* ZnGeO3 in C2/m: PBE unit cell volume 235.2 Å³, number of formula units Z 4
* ordered WSi0.5Ge1.5 in Amm2: PET-OMAD-S (machine-learned potential) unit-cell volume (12 atoms) 177.1 Å³, volume per atom 14.76 Å³